Calculated properties

In2MnMgF6 in Fm-3m
functional: DFT-PBEsol
remark: another spin order may be lower
magnetic moment per formula unit: 5.0 μB

actinium vanadium oxide (AcVO3) in Pm-3m
functional: DFT (r2SCAN)
magnetic moment per formula unit: 0.00 μB

Ag3Hg(AsO4)Te in P213
functional: DFT (r2SCAN)
magnetic moment per formula unit: 0.00 μB

lanthanum osmium antimonide (LaOs4Sb12) in Im-3
functional: revPBE
magnetic moment per formula unit: 0.00 μB

Si2Se in P2/c
functional: DFT (r2SCAN)
magnetic moment per formula unit: 0.00 μB

CoMg intermetallic in Pm-3m
functional: DFT-PBEsol
remark: another spin order may be lower
magnetic moment per formula unit: 0.67 μB

NaTiSe2 in R-3m
functional: AM05
magnetic moment per formula unit: 0.39 μB

Mn6Co5Zn in Cmmm
functional: DFT (r2SCAN)
magnetic moment per formula unit: 26.84 μB

Zr2FeIn intermetallic in P4/mmm
functional: AM05
magnetic moment per formula unit: 0.71 μB

barium copper arsenide (BaCuAs) in P63/mmc
functional: hybrid DFT (HSE06)
magnetic moment per formula unit: 0.00 μB

Mg4NiRhFe2Sb4 in I222
functional: DFT-PBEsol
remark: another spin order may be lower
magnetic moment per formula unit: 4.35 μB

strontium lead oxide (Sr3PbO) in P63/mmc
functional: DFT (r2SCAN)
magnetic moment per formula unit: 0.00 μB

calcium scandium rhodium oxide (Ca2ScRhO6) in P21/c
functional: DFT (r2SCAN)
magnetic moment per formula unit: 2.0 μB

thallium strontium oxide (Tl2SrO2) in P63/mmc
functional: rev-vdW-DF2
magnetic moment per formula unit: 0.00 μB

actinium nickel cobalt oxide (Ac2NiCoO6) in Fm-3m
functional: r2SCAN+U
magnetic moment per formula unit: 3.0 μB

hafnium niobium oxide (HfNb3O6) in R-3
functional: DFT-PBEsol
magnetic moment per formula unit: 0.00 μB

lithium yttrium scandium oxide (Li2YScO4) in I-4m2
functional: r2SCANh
magnetic moment per formula unit: 0.00 μB

yttrium iron antimonide (Y3Fe3Sb4) in Fdd2
functional: DFT-PBE
magnetic moment per formula unit: 0.00 μB

HeSc2Hf3N6 in C2/m
functional: DFT (r2SCAN)
magnetic moment per formula unit: 0.00 μB

praseodymium cobalt copper boride (Pr2CoCu3B4) in C222
functional: HSE12s
remark: another spin order may be lower
magnetic moment per formula unit: 5.51 μB

nickel indium phosphide (Ni3InP5) in Pm
functional: r2SCAN+rVV10
magnetic moment per formula unit: 0.00 μB

rubidium nickel fluoride (Rb2NiF5) in Cmcm
functional: DFT (r2SCAN)
remark: another spin order may be lower
magnetic moment per formula unit: 1.00 μB

Ca2MgCr2O8·2H2O in P-1
functional: r2SCAN+U
magnetic moment per formula unit: 2.00 μB

TiMnRu4Sb2 in P4/mmm
functional: r2SCAN+rVV10
magnetic moment per formula unit: 5.00 μB